Compound	Symmetry	System	Theory	Remark	Result
Bi6Ti3RuO18	P1	-	r²SCAN	-	⟨V_Bader⟩(Bi) 17.6 Å3; ⟨V_Bader⟩(Ti) 7.2 Å3; ⟨V_Bader⟩(Ru) 9.4 Å3; ⟨V_Bader⟩(O) 12.6 Å3
Nb2Mn3Al	P63/mmc	-	r²SCAN	-	volume 15 Å3/atom
CaLaCuSe2S	Cmcm	-	r2SCAN with spin–orbit coupling	-	ratio of electrical conductivity to relaxation time at 900 K without doping 0.0014 ×10¹⁸ per Ω m s
Ti2Rh6B	Fm-3m	(111) surface, 13.5 Å film	GGA-PBEsol	-	computed band gap 0.0 eV
YCo2Si2	I4/mmm	at 10 GPa	r²SCAN	-	volume 14 Å3/atom
Sc5Pd4Si6	Immm	-	r2SCAN+rVV10, for the best-conducting or the mean polarisation	above a zero of ε1 at 0.91 eV that is too damped to count	lowest plasmon energy for the most conductive or the average polarisation 17.18 eV
Ba3CeSe7	Imm2	-	r2SCAN+rVV10	-	lattice contribution to the thermal conductivity at 300 K, maximized over direction (Boltzmann equation, r2SCAN functional) 1.65 W/(m·K)
Ir2CuAl	P4mm	-	PET-MAD-S 1.6 (machine-learned potential)	-	frequency of the lowest Γ-point optical mode (negative values denote imaginary frequencies) 98.91 cm⁻¹
NaLiCdTiO4	I-4	+1.5% biaxial strain in the (001) plane	r²SCAN	-	frequency of the lowest Γ-point optical mode (negative values denote imaginary frequencies) 137.7 cm⁻¹; mean electronic dielectric constant ε∞ 3.384; directionally averaged long-wavelength refractive index 1.840; linear birefringence (e-ray index minus o-ray index) 0.041
Sr2Co2GaC	Immm	-	r2SCAN with spin–orbit coupling	-	Co orbital magnetic moment (spin quantization axis along c) 0.059 μB
Mn2Pd4Au3	C2/m	-	r²SCAN	-	magnitude of ms(Mn) with SOC 4.24 μB
NaTlBa2Br6	R3	-	HSE	-	computed minimum direct energy gap 4.90 eV; computed band gap in the presence of spin-orbit coupling 4.66 eV; computed minimum direct band gap with spin-orbit coupling 4.66 eV